Calculated properties

compound & space group & method & volume of the conventional unit cell [Å³] & number of formula units Z \\
\hline
Mg5Pt6In & Immm & DFT (r2SCAN) & 379.0 & 2 \\